Simulation summary

Q: What does r2SCAN+rVV10 give for an orthorhombic Ta5B6(010)/fcc Cu(111) stack, coincidence cell 2?
A: The shortest nearest-neighbor distance across the interface is 2.02 Å.